PBEsol run on Zn7Sn3 (space group C2/m) finished: conventional cell volume = 372.6 Å³, number of formula units Z = 2
PET-OMAD-S+D3(BJ) (machine-learned potential) run on In2TeSe (space group R3m) finished: conventional cell volume (hexagonal axes) = 358.3 Å³, number of formula units Z = 3
r2SCAN run on Ni2Cu3 (space group P-3m1) finished: conventional cell volume = 62.02 Å³, number of atoms in the cell = 5
PBE run on In4Al4P4SbAs3 (space group R3m) finished: conventional cell volume (hexagonal axes) = 1235 Å³, number of formula units Z = 3, volume per atom = 25.73 Å³
revTPSS run on L12 PdAu3 finished: conventional cell volume (Z = 1) = 65.24 Å³, volume per atom = 16.31 Å³
r2SCAN run on Ti3ZnO (space group Cmcm) finished: conventional cell volume = 267.8 Å³, number of formula units Z = 4
r2SCAN run on Pb4SSe3 (space group R3m) finished: conventional cell volume (hexagonal axes) = 891.4 Å³, number of formula units Z = 3, volume per atom = 37.14 Å³
PBEsol run on CsRbKCdF5 (space group Imm2) finished: conventional cell volume = 360.9 Å³, number of atoms in the cell = 18, volume per atom = 20.05 Å³
MACE-MPA-0+D3(BJ) (machine-learned potential) run on CH8N4O4Se (space group P-1) finished: conventional cell volume (36 atoms) = 363.6 Å³, volume per atom = 10.10 Å³
r2SCAN run on AcTc2C2 (space group Fddd) finished: conventional cell volume = 601.6 Å³, number of atoms in the cell = 40
PBEsol run on PtCuAl4 (space group Cmmm) finished: conventional cell volume (Z = 2) = 201.1 Å³
HSE06 run on LaMnGe (space group P4/nmm) (remark: doubtful) finished: conventional cell volume (6 atoms) = 142.8 Å³
r2SCAN+rVV10 run on BiInTeS2 (space group P21/m) finished: conventional cell volume (Z = 2) = 283.4 Å³
MACE-MPA-0 (machine-learned potential) run on GaCoF6 (space group R-3) finished: conventional cell volume (hexagonal axes) = 320.4 Å³, number of atoms in the cell = 24
r2SCAN run on Ca(ClO4)2 (space group C2/m) finished: conventional cell volume = 332.2 Å³, number of formula units Z = 2, volume per atom = 15.10 Å³
r2SCAN run on Ti2NiPd (space group Pmm2) finished: conventional cell volume = 57.84 Å³, number of formula units Z = 1
PBEsol run on hexagonal InGaO3 finished: conventional cell volume (Z = 2) = 115.8 Å³
LDA run on CsAlBiH (space group P3m1) finished: conventional cell volume = 112.2 Å³, number of atoms in the cell = 4, volume per atom = 28.05 Å³
PET-MAD-S 1.6 (machine-learned potential) run on Cr3Si-type Nb3Sb finished: conventional cell volume (8 atoms) = 148.0 Å³
r2SCAN run on Th2HfO6 (space group P21/c) finished: conventional cell volume (Z = 4) = 501.8 Å³, volume per atom = 13.94 Å³
r2SCAN run on Zr4NbN4 (space group I4/m) finished: conventional cell volume (18 atoms) = 234.1 Å³
PBEsol run on Ca3SeC3 (space group Cmmm) finished: conventional cell volume (14 atoms) = 287.2 Å³
r2SCAN+U+rVV10 run on KCoAlCl6 (space group C2) finished: conventional cell volume (18 atoms) = 453.1 Å³
r2SCAN+rVV10 run on MoO3 (space group Cmcm) finished: conventional cell volume = 195.4 Å³, number of formula units Z = 4